Computed values

ruthenium(IV) sulfide in Pnnm, orthorhombic by DFT-HSE06 → calculated minimum vertical band gap 2.781 eV [experimental value: RuS2 (Pa-3): smallest direct gap 1.85 eV]
CrV2O6 in C2, monoclinic by r²SCAN+U → CBM effective mass 3.40 m_0